At the DFT (r2SCAN) level, orthorhombic Au6MgCa [Pmm2] shows a R at λ = 450 nm of 58 %, a R at λ = 550 nm of 75 %, a R at λ = 633 nm of 80 % and a R at λ = 650 nm of 80 %.